crystal & space group & method & remark & result \\
\hline
YScSb & #129 & DFT-r2SCAN & - & T_ord (mean field) 155 K; Curie–Weiss temperature 155 K; total magnon bandwidth W_mag 659 meV \\
KWF₅ & #15 & r²SCAN+U & - & T_ord (mean field) 36 K; Curie–Weiss temperature -35 K; total magnon bandwidth W_mag 9.4 meV; maximum spin wave speed c_max 5.7 km s⁻¹; lowest magnon velocity 0.19 km s⁻¹ \\
Zr2Mn & C2/m & DFT-r2SCAN & With all its spins parallel, the crystal lies 10 meV per spin above this order in r2SCAN, which is far less than in the model. So its spins don't follow the model, and none of these values can be relied on & T_ord (mean field) 723 K; Curie–Weiss temperature 424 K; total magnon bandwidth W_mag 212 meV \\
ScTi2Pd3 & Cmmm & DFT-r2SCAN & - & T_ord (mean field) 305 K; Curie–Weiss temperature 124 K; total magnon bandwidth W_mag 367 meV \\
AlCrV₂O₆ & #146 & DFT-r2SCAN & - & T_ord (mean field) 325 K; Curie–Weiss temperature -130 K \\
RbMnTiSe₃ & #11 & DFT-r2SCAN & With all its spins parallel, the crystal lies 56 meV per spin above this order in r2SCAN+rVV10, which is far less than in the model. So its spins don't follow the model, and none of these values can be relied on & T_ord (mean field) 671 K; Curie–Weiss temperature -391 K; total magnon bandwidth W_mag 388 meV; maximum spin wave speed c_max 32 km s⁻¹; lowest magnon velocity 2.1 km s⁻¹ \\
Cs₃Rb₂UO₆ & #12 & DFT-r2SCAN & - & T_ord (mean field) 119 K; Curie–Weiss temperature 119 K; total magnon bandwidth W_mag 574 meV \\
SrAl(PO₄)₂ & #164 & DFT-r2SCAN & - & T_ord (mean field) 141 K; Curie–Weiss temperature 141 K; total magnon bandwidth W_mag 733 meV \\